{"compound": "Ta3FeNi", "space_group": "Cmme", "method": "PBEsol", "unit-cell volume (Z = 8) [Å³]": 595.2}
{"compound": "Sn2Ru3Mn3", "space_group": "P4mm", "method": "PBEsol", "unit-cell volume [Å³]": 115.3, "number of formula units Z": 1}
{"compound": "CuPt-ordered GaAlAs2", "space_group": "R3m", "method": "mBEEF", "unit-cell volume (hexagonal axes) [Å³]": 274.2, "number of atoms in the cell": 12, "volume per atom [Å³]": 22.85}
{"compound": "W7Sr24AsO48", "space_group": "P-1", "method": "r2SCANh", "unit-cell volume [Å³]": 1131, "number of atoms in the cell": 80, "volume per atom [Å³]": 14.14}
{"compound": "ZnMgTe2", "space_group": "R3m", "method": "PBE", "unit-cell volume (hexagonal axes) [Å³]": 383.6, "number of formula units Z": 3, "volume per atom [Å³]": 31.97}
{"compound": "Be2MgP2", "space_group": "P-3m1", "method": "PBEsol", "unit-cell volume (5 atoms) [Å³]": 70.37, "volume per atom [Å³]": 14.07}
{"compound": "hcp Ni", "method": "PBEsol", "unit-cell volume [Å³]": 20.88, "number of atoms in the cell": 2}
{"compound": "SrCa2(OH)F5", "space_group": "R-3m", "method": "r2SCAN", "unit-cell volume (hexagonal axes, Z = 6) [Å³]": 819.6}